Calculated properties

r2SCAN meta-GGA run on AgCu2AsTe4 (space group I-42m), (112) surface finished: surface energy per unit area = 0.30 J/m²
r2SCAN+U run on Ba2CoO4 (space group Pnma), (101) surface, ending in 2 O over Ba finished: surface energy per unit area = 0.73 J/m²
r2SCAN meta-GGA run on Fe3Zn5 (space group Cmmm), (110) surface finished: surface energy per unit area = 1.62 J/m²
r2SCAN meta-GGA run on GaNi3Mn2 (11-23) surface (space group No. 194) finished: surface energy per unit area = 1.98 J/m²
DFT-LDA run on GaAuSe2 (100) surface (space group No. 33), 10.1 Å slab (remark: doubtful: it includes the strain energy of another functional's geometry) finished: surface energy per unit area = 0.35 J/m²
r2SCAN+SOC run on BiPtSb (001) surface (space group No. 198), 13.2 Å slab (remark: doubtful: it includes the strain energy of another functional's geometry) finished: surface energy per unit area = 0.69 J/m²
mBEEF run on In2La3 (010) surface (space group No. 71), 3.7 Å slab (remark: doubtful: it includes the strain energy of another functional's geometry) finished: surface energy per unit area = 1.04 J/m²
r2SCAN meta-GGA run on ZnMg2N2 (100) surface (space group No. 12), 18.5 Å slab finished: surface energy per unit area = 1.30 J/m²
r2SCAN+rVV10 run on LiGaSe2 (space group I-42d), (102) surface finished: surface energy per unit area = 0.60 J/m²
r2SCAN meta-GGA run on Fe4MnSi3 (001) surface (space group No. 38) finished: surface energy per unit area = 2.03 J/m²
r2SCAN meta-GGA run on Li4H (space group R-3m), (01-15) surface finished: surface energy per unit area = 0.44 J/m²
r2SCAN+SOC run on Nb4Ta2CN5 (100) surface (space group No. 12), 11.3 Å slab finished: surface energy per unit area = 2.59 J/m²
r2SCAN meta-GGA run on MnCu2AgSe4 (101) surface (space group No. 121), outermost layer a half-occupied layer of Ag, subsurface Se finished: surface energy per unit area = 0.38 J/m²
r2SCAN+U run on CaGeN2 (110) surface (space group No. 19) finished: surface energy per unit area = 1.50 J/m²
r2SCAN meta-GGA run on BiPr3O6 (0001) surface (space group No. 148) (remark: may be polar) finished: surface energy per unit area = 0.95 J/m²
r2SCAN+rVV10 run on SnGaZnAs3 (015) surface (space group No. 44) finished: surface energy per unit area = 0.79 J/m²